r2SCAN+rVV10 run on MnN2Se2 (C2/m, No. 12) finished: ΔHf = -0.41 eV atom⁻¹
rSCAN run on Ag2TlAsS4 (010) (I222, No. 23), 10.1 Å film finished: surface electron affinity χ = 4.21 eV